DFT results

Compound; Symmetry; Theory; Remark; Result
GeSiO₄; C2; DFT-PBEsol; -; "unit-cell volume 378.3 Å³; number of formula units Z 4"
MgZn₃O₄ (magnesium zinc oxide); Cm; DFT (r2SCAN); -; "unit-cell volume 189.0 Å³; number of formula units Z 2; volume per atom 11.81 Å³"
Hf2TiN2; R-3m; PET-MAD-S 1.6 (machine-learned potential); -; "unit-cell volume (hexagonal axes) 193.5 Å³; number of formula units Z 3"
C₂₆H₂₂Br₂N₂O₄; P1̄; r2SCAN+rVV10; -; "unit-cell volume 555.5 Å³; number of formula units Z 1"
Sn₃Si₇ (tin silicide); I4̄m2; SevenNet-l3i5 (machine-learned potential); -; unit-cell volume (20 atoms) 490.3 Å³
FeC2N2S2; P-1; r2SCAN+rVV10; doubtful; "unit-cell volume (Z = 1) 114.8 Å³; volume per atom 16.40 Å³"
TaWN₂ (tantalum tungsten nitride); P6̄m2; DFT-PBEsol; -; "unit-cell volume 41.32 Å³; number of atoms in the cell 4"
Ag₂CuP₂O₇; C2/c; DFT (r2SCAN); -; "unit-cell volume 644.2 Å³; number of atoms in the cell 48; volume per atom 13.42 Å³"
HfO₂ (hafnium(IV) oxide); Pca2₁; DFT-PBE; -; unit-cell volume (12 atoms) 135.1 Å³
FrNaHgF₆ (francium sodium mercury fluoride); P312; DFT (r2SCAN); -; "unit-cell volume 195.7 Å³; number of formula units Z 1"
MgHg₂ZnSe₄ (magnesium mercury zinc selenide); P4̄m2; SevenNet-l3i5 (machine-learned potential); -; "unit-cell volume 224.1 Å³; number of formula units Z 1; volume per atom 28.01 Å³"
BiSe₃ (bismuth selenide); R3m; PBE+D4; -; unit-cell volume (hexagonal axes, Z = 3) 303.0 Å³
ε-Ti2N; P42/mnm; DFT (r2SCAN); -; unit-cell volume (6 atoms) 73.62 Å³
KAlTe₂ (potassium aluminum telluride); I4/mcm; SevenNet-l3i5+D3(BJ) (machine-learned potential); -; "unit-cell volume (16 atoms) 497.9 Å³; volume per atom 31.12 Å³"
RbW₂O₄F₅; C2/m; HSE06+D3; -; "unit-cell volume 368.9 Å³; number of formula units Z 2"
NbAlCoNi intermetallic; Pmmm; DFT-PBE; -; "unit-cell volume 53.26 Å³; number of atoms in the cell 4; volume per atom 13.32 Å³"
Mo2RhNi; P4/mmm; DFT (LDA); -; "unit-cell volume (4 atoms) 52.92 Å³; volume per atom 13.23 Å³"
NbRu2Al; Fm-3m; DFT (LDA); -; "unit-cell volume 225.3 Å³; number of atoms in the cell 16; volume per atom 14.08 Å³"
Al4Se3S; P3m1; PBE+D3(BJ); -; "unit-cell volume 189.9 Å³; number of atoms in the cell 8; volume per atom 23.74 Å³"
Sc₃GaSe₄Te₂; C2; BEEF-vdW; -; "unit-cell volume (Z = 2) 551.9 Å³; volume per atom 27.60 Å³"
WVO₄ (tungsten vanadium oxide); Pmn2₁; PET-OMat-S (machine-learned potential); doubtful: it relaxed to a cell whose proportions differ from the given one's by over 8%; unit-cell volume (12 atoms) 139.2 Å³
Cu₂MgSiO₄; P3̄m1; MACE-MPA-0 (machine-learned potential); -; "unit-cell volume 87.00 Å³; number of formula units Z 1"
Rb₂VF₅ (rubidium vanadium fluoride); Immm; DFT-PBEsol; -; unit-cell volume (16 atoms) 288.5 Å³
MnO₂ (manganese(IV) oxide); Pnnm; DFT-PBEsol; -; "unit-cell volume (Z = 2) 54.18 Å³; volume per atom 9.029 Å³"
La₂CoAlO₆ (lanthanum cobalt aluminum oxide); P4/mmm; DFT-PBE; -; unit-cell volume (10 atoms) 111.3 Å³
GeO₂ (germanium(IV) oxide); R3̄; DFT (r2SCAN); -; unit-cell volume (hexagonal axes, 54 atoms) 897.5 Å³
BaLaPd2P2; P-3m1; hybrid DFT (HSE06); -; unit-cell volume (Z = 1) 135.5 Å³
La3SnO6; R-3; DFT (r2SCAN); -; "unit-cell volume (hexagonal axes, Z = 6) 1051 Å³; volume per atom 17.52 Å³"
Ni₂Pd₃Ag intermetallic; P4/mmm; DFT (r2SCAN); -; "unit-cell volume 83.76 Å³; number of atoms in the cell 6"
rocksalt chromium monocarbide; -; DFT-PBEsol; -; "unit-cell volume (8 atoms) 65.54 Å³; volume per atom 8.193 Å³"
antiperovskite La₃AlC; -; optB88-vdW; -; unit-cell volume (5 atoms) 142.6 Å³
SbCl3; Pnma; r2SCAN+D3; -; unit-cell volume (Z = 4) 461.3 Å³